Calculated properties

## IrO4Ti in Cmmm
PBEsol+DMFT results
electronic heat capacity coefficient γ: 7.680 mJ/(mol K²)

## Ti3Ir2NiAl3 in P-62m
PBEsol+DMFT results
electronic heat capacity coefficient γ: 5.085 mJ/(mol K²)